r²SCAN+U gives NpUMn₂O₈ (No. 65) an electron density of states mass of 3.7 m_e, an effective density of conduction states at 300 K of 1.8e+20 per cm³, a distance to the next conduction band of its spin of 0.18 eV, a distance to the conduction bottom of the other spin of 0.51 eV, a hole mass of 0.88 m_e and a hole density of states mass of 0.92 m_e.
r²SCAN with HSE06 band edges gives a missing cobalt atom (v_Co) in orthorhombic perovskite yttrium cobaltite (in equilibrium with the phases into which the crystal would decompose) (remark: further charges may be stable) a formation energy with Fermi level in mid gap of 3.43 eV.
r2SCAN meta-GGA gives InZnAg₆ (No. 123) a unscreened plasma energy of free electrons of 7.87 eV, a least unscreened plasma energy over polarisations of 7.71 eV, a plasmonic quality −ε1/ε2 at 633 nm of 2.2, a sunlight absorbed by an opaque piece of 15 %, a daylight through a 10 nm film of 35 % and a width of hyperbolic range of 0.00 eV.
r2SCAN meta-GGA gives the (100) surface of antiperovskite Y3TlC (Pm-3m) a surface energy of 1.24 J/m2.
r2SCAN meta-GGA gives Ga₄PtCoSc₂ (No. 38) a field gradient Vzz (Co) of 2.08 ×10²¹ V/m², a field gradient's asymmetry (Co) of 0.03, a quadrupole coupling size (Co) of 21.1 MHz and a highest NQR line (Co) of 4.53 MHz.
r²SCAN+rVV10 gives Bi₂CdK₄ (No. 20) an energy above hull of 8 meV/atom, a cohesive energy of 1.91 eV/atom, a density of 3.91 g/cm³ and a formation energy with spin-orbit coupling of -0.462 eV/atom.
r2SCAN meta-GGA gives HfMo₃CN₃ (No. 99) a formation energy of -0.53 eV/atom.
r²SCAN+U shifted to the HSE06 gap predicts that ZnTiMoP₃O₁₂ (No. 161) has an efficiency of an ideal solar cell 0.5 μm thick by direct absorption of 17.0 %.
r²SCAN + SOC predicts that holes in BiRhS (P213) (remark: The undoped crystal's own electrons and holes change the coefficient by 10 μV/K or more up to 10¹⁹ per cm³ at 600 K and up to 10²⁰ at 900 K, and the second set's often at heavier doping and lower temperature too. Those values hang on the gap, and on giving electrons and holes the same relaxation time. r2SCAN usually makes a gap too narrow. HSE06 gives these bands a gap of 0.74 eV) has a Seebeck coefficient at 900 K (doping 1e+18 per cm³) of 110 μV/K, a Seebeck coefficient at 900 K (doping 1e+19 per cm³) of 157 μV/K, a Seebeck coefficient at 900 K (doping 1e+20 per cm³) of 264 μV/K and a Seebeck coefficient at 900 K (doping 1e+21 per cm³) of 121 μV/K.
r²SCAN+SOC gives MgBe5S2Te4 (P3m1) (+3% uniaxial strain along [0001], other dimensions held) an energy relative to the unstrained cell of 8.195 meV/atom and a uniaxial stress, positive in tension of 3.981 GPa.
HSE06 hybrid DFT predicts that RuFeSr₂O₆ (No. 225) has a calculated least direct gap of 2.37 eV.
r²SCAN+rVV10 gives BiLaTe (No. 129) a magnetic moment of 0.00 μB/atom.
r²SCAN+rVV10 gives C₆H₆N₂O₄ (No. 7) an electron effective mass of 13.00 m_e.
r2SCAN meta-GGA predicts that Al₉Ir₂Ca (No. 191) has an interband ε2 (3 eV) of 20 and an interband ε2 (5 eV) of 6.4.
r2SCAN meta-GGA predicts that AgPt₂RhSc₄ (No. 166) has an absorption of a small sphere in water (400 to 700 nm) of 28 μm²/μm³ and an absorption of a small sphere in water (700 to 1350 nm) of 6.2 μm²/μm³.
r2SCAN meta-GGA predicts that PtBa₂ (No. 225) has a formation energy of -0.69 eV/atom.
r²SCAN+rVV10 gives GaMg₄Li₃ (No. 166) a volume of 18.8 Å³/atom.
r²SCAN+rVV10 predicts that ZnNa₄P₂ (No. 166) has an energy above hull of 19 meV/atom, a cohesive energy of 2.39 eV/atom and a density of 2.12 g/cm³.
r2SCAN meta-GGA gives Ir₇Sc₄Si₆ (No. 229) a rms displacement along one axis at 298 K (Sc) of 0.089 Å, a rms displacement along one axis at 298 K (Ir) of 0.055 Å and a rms displacement along one axis at 298 K (Si) of 0.065 Å.
HSE12+SOC gives HgZnGe₂O₆ (No. 146) a calculated smallest direct gap of 3.048 eV and a hole mass (harmonic mean over directions) of 1.530 m_e.
SevenNet-0 (machine-learned potential) gives Co₂RhMgC (No. 123) an elastic constant C44 of 36.42 GPa, a Poisson's ratio (Hill average) of 0.340, a longitudinal speed of sound in a polycrystal of 5.833 km/s, a transverse speed of sound in a polycrystal of 2.875 km/s and an elastic Debye temperature of 422.4 K.
r2SCAN meta-GGA predicts that Cu₅Pt₆Hf (No. 65) has a colour CIELAB (L*) of 78, a colour CIELAB (a*) of 2, a colour CIELAB (b*) of 0.00 and a colour CIELAB (C*) of 2.
DFT-LDA predicts that aluminum nitride (No. 194) has a lowest optical phonon at the zone centre (negative if imaginary) of 208.7 cm⁻¹.
r2SCAN meta-GGA predicts that double perovskite Ba2ScNbO6 (Fm-3m) has a gap slope with pressure of 14.0 meV/GPa, a calculated gap slope with log volume of -2.24 eV, a calculated least direct gap slope with log volume of -2.24 eV and a hydrostatic bulk modulus of 160 GPa.
r²SCAN+rVV10 predicts that Gd[B(OH)₄](SO₄)·2H₂O (No. 11) has an energy above hull of 2 meV/atom, a cohesive energy of 4.63 eV/atom and a density of 3.24 g/cm³.
HSEsol predicts that magnesium aluminate spinel (No. 227) (remark: the highest polar mode's) has a TO phonon at Γ of 689 cm⁻¹.
r2SCAN meta-GGA predicts that La3Ni7Ga4 (C2/m) has a permittivity at 633 nm (ε1) of -3.5 and a permittivity at 633 nm (ε2) of 20.
r²SCAN+rVV10 predicts that Sc₅SbTe₅ (No. 12) has an elastic constant (C44) of 27.0 GPa, an elastic constant (C55) of 48.0 GPa, an elastic constant (C66) of 27.0 GPa, an elastic constant (C15) of -15.0 GPa, an elastic constant (C25) of 0.8 GPa and an elastic constant (C35) of 15.0 GPa.
r2SCAN meta-GGA gives Cr₂Ag₂GeS₆ (No. 12) (at 300 K) a median free path (heat carriers) of 19 nm, a median speed (heat carriers) of 2.9 km/s and a median lifetime (heat carriers) of 6.0 ps.
r2SCAN meta-GGA gives Pt2AgGe4 (C2/m) an elastic constant (C11) of 128 GPa, an elastic constant (C12) of 94.2 GPa, an elastic constant (C13) of 70.8 GPa, an elastic constant (C22) of 127 GPa, an elastic constant (C23) of 69.8 GPa and an elastic constant (C33) of 198 GPa.
MS1 gives HgNa₂SiS₄ (No. 121) a formation energy of -0.83 eV/atom.
r²SCAN+rVV10 shifted to the HSE06 gap predicts that Ac2GeAt2 (R-3m) has a calculated onset above band gap of 0.00 eV, an onset of direct absorption at 10 per μm of 0.90 eV, a direct absorption at 589 nm of 18 per μm and an efficiency of an ideal solar cell 0.5 μm thick by direct absorption of 27.4 %.